Computed values

WV (space group No. 221)
functional: AM05
unit cell volume (Z = 1): 28.49 Å³

AuCuMg2 (space group No. 225)
functional: DFT (r2SCAN)
unit cell volume: 261.3 Å³
number of formula units Z: 4

SnZn2BaGe (space group No. 44)
functional: DFT (r2SCAN)
unit cell volume (10 atoms): 238.0 Å³
volume per atom: 23.80 Å³

AlFe3Mo2 (space group No. 123)
functional: PET-OMat-S (machine-learned potential)
unit cell volume (6 atoms): 77.34 Å³

molybdenum mononitride (MoN) (space group No. 62)
functional: HSE12
unit cell volume: 78.39 Å³
number of formula units Z: 4

Ni2Pt3Pd2 (space group No. 42)
functional: DFT-PBEsol
volume of the unit cell: 381.2 Å³
number of formula units Z: 4

Ga3Al7Se15 (space group Cc)
functional: DFT (r2SCAN)
cell volume: 2535 Å³
number of formula units Z: 4

TmAlO3 (space group Pnma)
functional: DFT-PBE
unit cell volume: 204.0 Å³
number of atoms in the cell: 20

CrTiNbN3 (space group P3m1)
functional: SevenNet-0 (machine-learned potential)
volume of the conventional unit cell: 59.29 Å³
number of formula units Z: 1

monoclinic bismuth manganite (space group No. 15)
functional: r2SCAN+D4
unit cell volume: 482.8 Å³
number of atoms in the cell: 40

LaYGa2 (space group P4/mmm)
functional: DFT (r2SCAN)
unit cell volume (4 atoms): 98.68 Å³

YMnNiGe2 (space group P4/nmm)
functional: DFT (r2SCAN)
unit cell volume (Z = 2): 170.2 Å³
volume per atom: 17.02 Å³

Al4Pt3 (space group No. 12)
functional: DFT (r2SCAN)
conventional cell volume: 216.5 Å³
number of atoms in the cell: 14
volume per atom: 15.47 Å³

Al5GaN6 (space group P31m)
functional: PET-MAD-S 1.6 (machine-learned potential)
cell volume V (Z = 1): 126.9 Å³

Zn2CaCs2S4 (space group No. 12)
functional: DFT (r2SCAN)
cell volume V: 480.7 Å³
number of atoms in the cell: 18

ZrHfY (space group No. 156)
functional: hybrid DFT (HSE06)
conventional cell volume: 77.74 Å³
number of formula units Z: 1

Sn3Ag (space group No. 187)
functional: MACE-MPA-0 (machine-learned potential)
volume of the conventional unit cell (Z = 1): 101.1 Å³
volume per atom: 25.27 Å³

Cu2NiBa (space group No. 160)
functional: DFT-PBEsol
volume of the conventional unit cell (hexagonal axes, Z = 3): 238.8 Å³
volume per atom: 19.90 Å³

indium(III) telluride (In2Te3) (space group No. 44)
functional: vdW-DF3-opt2
volume of the unit cell (Z = 2): 358.7 Å³

Ca2GeH2 (space group No. 139)
functional: r2SCAN+rVV10
conventional cell volume (10 atoms): 171.0 Å³

Cd3ZnS2Te2 (space group P3m1)
functional: DFT-PBEsol
unit cell volume (8 atoms): 221.7 Å³

Ru2RhP2 (space group P-3m1)
functional: DFT (r2SCAN)
unit cell volume (Z = 1): 69.20 Å³

Y6Se2S (space group No. 14)
functional: DFT (r2SCAN)
conventional cell volume (18 atoms): 475.4 Å³
volume per atom: 26.41 Å³

Lu6TeS12 (space group No. 148)
functional: PET-OMat-S (machine-learned potential)
unit cell volume (hexagonal axes): 1302 Å³
number of formula units Z: 3
volume per atom: 22.84 Å³